Calculated properties

formula	space group	method	formation energy from the elements [eV/atom]	expt.
Cu₂PdPtO₄	#58	r2SCAN	-0.70	-
MoPNSe₃	#1	r2SCAN+rVV10	-0.42	-
manganese(II) arsenate	#14	r2SCAN+U	-1.81	Mn3(AsO4)2 (phase not stated): formation enthalpy = -2366.3 kJ/mol (single crystal, 298.15 K)
Sr2CaAl2Ge2	Immm	r2SCAN	-0.58	-